formula & space group & theory & remark & result \\
\hline
Cu6 O8 Ta1 & F222 & r2SCAN+U & - & electronic DOS at the Fermi energy 0.054 per eV per atom \\
Pt4 S3 Se3 Te2 & P3m1 & rVV10 & without LO-TO splitting & highest optical phonon frequency at Γ 288 cm^-1 \\